* monoclinic Cu₂Ni₃Se₈ (C2/m, #12): DFT-r2SCAN absorption cross section per unit volume of a small sphere in water from 400 to 700 nm 21 μm²/μm³, absorption cross section per unit volume of a small sphere in water from 700 to 1350 nm 5.3 μm²/μm³
* LiO2 (P21/c): DFT-r2SCAN (remark: has imaginary modes; may be too low, without LO-TO splitting) largest phonon frequency in the Brillouin zone 1246 1/cm
* MgLa2GeO6 (R-3), Bi substituting for Ge, 1 in 7: DFT-PBEsol net spin magnetisation per cell 1 μ_B, max. atomic spin moment ms 0.174 μ_B
* monoclinic tin(IV) sulfite (P2₁/c, #14), Cuᵢ, defect formation energy minimized over growth conditions: r²SCAN with HSE06 band edges ΔEf(q = +2) with the Fermi energy at the VBM -2.10 eV, ΔEf(q = +1) with the Fermi energy at the VBM -1.04 eV, ΔEf(q = -1) with the Fermi energy at the VBM 5.50 eV